{"compound": "Ir₂NiS₄", "space_group": "Fd-3m, No. 227", "method": "r2SCAN", "theoretical energy band gap [eV]": 0.00}
{"compound": "beta-Al₂Ca₃N₄", "system": "at 300 K", "method": "r2SCAN", "phonon frequency below which 50% of the heat is carried [1/cm]": 84, "phonon frequency below which 90% of the heat is carried [1/cm]": 273}
{"compound": "PtSrO₃", "space_group": "Imma, No. 74", "system": "+1% biaxial strain in the (100) plane", "method": "r2SCAN", "lowest Γ-point phonon frequency excluding acoustic modes (imaginary reported as negative) [1/cm]": 98.75}
{"compound": "VNi₂S₄", "space_group": "Imma, No. 74", "method": "r2SCAN", "mean net atomic charge of Ni from Bader analysis [e]": 0.71, "mean net atomic charge of V from Bader analysis [e]": 1.55, "mean net atomic charge of S from Bader analysis [e]": -0.74}
{"compound": "YbHfO3", "space_group": "Pnma", "method": "r2SCAN", "V/N [Å³/atom]": 12.7}
{"compound": "TiZrSr₂O₆", "space_group": "I4/m, No. 87", "method": "MACE-MPA-0 (machine-learned potential)", "V/N [Å³/atom]": 13.3}
{"compound": "RuHf₂Si₂", "space_group": "C2/m, No. 12", "method": "r2SCAN", "heat of formation [eV per atom]": -0.91}
{"compound": "MnZrSi₂", "space_group": "Immm, No. 71", "method": "r2SCAN", "inverse absorption coefficient α⁻¹ at 30.4 nm from time-dependent density functional theory [nm]": 14.8, "inverse absorption coefficient α⁻¹ at 58.4 nm from time-dependent density functional theory [nm]": 28.6, "reflectivity at 30.4 nm (TDDFT) [%]": 1.22, "reflectivity at 58.4 nm (TDDFT) [%]": 12.5}
{"compound": "TiHf₂Se₆", "space_group": "R-3, No. 148", "system": "+3% biaxial strain in the (0001) plane", "method": "r2SCAN+D3(BJ)", "V/N [Å³/atom]": 25.2}
{"compound": "Zr3CoSi3", "space_group": "C2/m", "method": "r2SCAN", "ρλ along the worst axis [×10⁻¹⁶ Ω m²]": 48.5}
{"compound": "HfZrTiN3", "space_group": "P63mc", "method": "r2SCAN", "heat of formation [eV per atom]": -1.82}
{"compound": "Cu₃MgSc₂", "space_group": "P-3m1, No. 164", "method": "phonons alone in r2SCAN, at 300 K", "electron mean free path λ at 300 K (r2SCAN, with any SOC correction) [nm]": 4.9, "ρ_ph(300 K) [uOhm cm]": 30.37}
{"compound": "fcc Au (100)/tetragonal CrO₂ (100) stack", "method": "r2SCAN+rVV10", "work of separation W_sep [J/m2]": 1.14, "d_min (film–substrate) [Å]": 2.18, "contact potential difference Φ(film) − Φ(substrate) [eV]": -1.35}
{"compound": "GdPoAt", "space_group": "Pmmn", "method": "r2SCAN+rVV10", "energy above hull (E_hull) [meV/atom]": 5, "calculated density [g cm⁻³]": 7.73, "heat of formation with spin-orbit effects included [eV per atom]": -1.185}
{"compound": "IrV3O9", "space_group": "C2/c", "system": "Ir on V's site, site 4e at 0 0.47 0.25, in the growth that favours it most", "method": "r2SCAN with HSE06 band edges", "remark": "further charges may be stable", "E_f(q = 0, E_F = E_VBM) [eV]": 2.80, "E_f(q = -1, E_F = E_VBM) [eV]": 3.98, "E_f(q = -2, E_F = E_VBM) [eV]": 5.60}
{"compound": "ZnNiPtTi", "space_group": "I-4m2, No. 119", "method": "PBEsol", "directionally averaged resistivity–mean free path product [10⁻¹⁶ Ω m²]": 58.02, "in-plane ρ_0 × λ (⊥ c) [10⁻¹⁶ Ω m²]": 54.33, "c-axis resistivity–mean free path product [10⁻¹⁶ Ω m²]": 67.12, "Voigt-Reuss-Hill Poisson ratio ν_VRH": 0.349}
{"compound": "Cr₃Zn₃O₈", "space_group": "R-3m, No. 166", "method": "r2SCAN+U", "saturation magnetic polarisation J_s [T]": 0.64, "spin polarization of the density of states at the Fermi level [%]": 100}
{"compound": "GaSr₄Si₃", "space_group": "Pmm2, No. 25", "method": "r2SCAN", "C11 [GPa]": 97.4, "C12 [GPa]": 23.4, "C13 [GPa]": 18.3, "C22 [GPa]": 86.7, "C23 [GPa]": 24.2, "C33 [GPa]": 73.7}
{"compound": "Co₃MnSc₂", "space_group": "Cmmm, No. 65", "method": "r2SCAN", "D(E) averaged from about 0.2 eV below to about 0.2 eV above E_F [states/eV per atom]": 0.443, "spin polarisation in the vicinity of the Fermi level [%]": 21.83, "largest single-site spin moment (m_max) [μB]": 3.268}
{"compound": "AuRhSr₂C", "space_group": "P4/mmm, No. 123", "method": "HSE06", "theoretical energy band gap [eV]": 0.00}
{"compound": "Y8RhGa2", "space_group": "C2/m", "method": "r2SCAN", "lightness in the CIE L*a*b* color space": 77, "CIELAB a* (+ red, − green)": 0.00, "b* coordinate in CIELAB colour space": 6, "chroma in the CIE L*a*b* colour space": 6}
{"compound": "Y₂GeO₅", "space_group": "P2₁/c, No. 14", "system": "valence-band holes", "method": "HSE06 + spin-orbit coupling", "maximum S²σ/τ at 300 K [×10¹⁰ W/(m K² s)]": 14, "maximum S²σ/τ at 600 K [×10¹⁰ W/(m K² s)]": 18, "maximum S²σ/τ at 900 K [×10¹⁰ W/(m K² s)]": 19}
{"compound": "Ge₃Ir₂Te₃", "space_group": "R-3, No. 148", "method": "r2SCAN+rVV10", "G-modulus [GPa]": 71, "elastic modulus (E) [GPa]": 176}
{"compound": "GaK₃Se₃", "space_group": "P2₁/c, No. 14", "method": "r2SCAN+rVV10", "K 3p orbital occupancy per atom": 6.0, "normalized first moment of the occupied K 3p projected density of states about the VBM [eV]": -13.26, "Ga 4s orbital occupancy per atom": 1.0, "normalized first moment of the occupied Ga 4s projected density of states about the VBM [eV]": -6.48, "Ga 4p orbital occupancy per atom": 1.8, "Se 4p orbital occupancy per atom": 5.0}
{"compound": "KSr₄B₃O₉", "space_group": "Ama2, No. 40", "system": "electrons in the conduction band", "method": "r2SCAN + spin-orbit coupling", "Seebeck coefficient S at T = 300 K and doping concentration 1e+18 cm⁻³ [μV K⁻¹]": -407, "Seebeck coefficient S at T = 300 K and doping concentration 1e+19 cm⁻³ [μV K⁻¹]": -216, "Seebeck coefficient S at T = 300 K and doping concentration 1e+20 cm⁻³ [μV K⁻¹]": -69}
{"compound": "FeCu₂SiSe₄", "space_group": "I-42m, No. 121", "method": "r2SCAN", "main component V_zz of the EFG tensor at Si [×10²¹ V/m²]": 0.24, "quadrupole asymmetry parameter for silicon": 0.06, "main component V_zz of the EFG tensor at Se [×10²¹ V/m²]": 23.9, "quadrupole asymmetry parameter for selenium": 0.09}
{"compound": "NbHfLaO₆", "space_group": "P-31c, No. 163", "method": "r2SCAN", "F_vib including zero-point energy at 50 K [meV/atom]": 63, "F_vib including zero-point energy at 100 K [meV/atom]": 60, "F_vib including zero-point energy at 200 K [meV/atom]": 49, "F_vib including zero-point energy at 298 K [meV/atom]": 31, "F_vib including zero-point energy at 600 K [meV/atom]": -63, "F_vib including zero-point energy at 1000 K [meV/atom]": -243}
{"compound": "PtTi₆Sb", "space_group": "Pm-3, No. 200", "method": "r2SCAN", "plasma energy [eV]": 2.11, "√⟨v_F²⟩ [×10⁵ m/s]": 1.97, "resistivity–mean free path product (ρλ) [×10⁻¹⁶ Ω m²]": 23.9}
{"compound": "Ga₂Ag₂Te₃Se", "space_group": "C2, No. 5", "system": "Mg_Ga", "method": "HSE06", "(1−/0) level relative to the valence band maximum [eV]": 0.03, "(1−/0) level's depth below the conduction band minimum [eV]": 1.23}
{"compound": "WTaGe₂Si₂", "space_group": "P4/mmm, No. 123", "method": "PBEsol", "D(E) averaged from about 0.4 eV below to about 0.4 eV above E_F [states/eV per atom]": 0.246}
{"compound": "AlNi₃La₃", "space_group": "Cmcm, No. 63", "method": "r2SCAN", "mean Bader atomic volume of lanthanum [Å3]": 24.1, "mean Bader atomic volume of nickel [Å3]": 20.9, "mean Bader atomic volume of aluminum [Å3]": 15.4}
{"compound": "SrMg2P2", "space_group": "P-3m1", "method": "r2SCAN", "V/N [Å³/atom]": 23.2}